CaSn2S3 [P-3m1] by r²SCAN shifted to the HSE06 gap → n∞ 3.29, clamped-ion dielectric permittivity ε(∞) 10.8, RI at 589 nm 4.08, Δn (long-wavelength limit) 0.015, 589 nm birefringence 0.349, lowest photon energy with direct absorption coefficient α_dir ≥ 1 μm⁻¹ 1.48 eV
Na2PtC2 [P-3m1], (10-10) surface, ending in Na over PtC2 by r²SCAN → calculated E_gap at the surface 0.43 eV
Mg3V2O8 [Cmce] by HSE → calculated smallest direct band-gap energy Eg,dir 4.98 eV, calculated band gap including spin-orbit coupling 4.96 eV; vs experiment: optical gap 3.85 eV (fundamental absorption boundary, optical absorption)
In2Se3 [Imm2], n-type conduction by HSE06+SOC → Seebeck coefficient α for a doping density of 1e+18/cm³ at 300 K -249 μV/K, Seebeck coefficient α for a doping density of 1e+19/cm³ at 300 K -91 μV/K, Seebeck coefficient α for a doping density of 1e+20/cm³ at 300 K -25 μV/K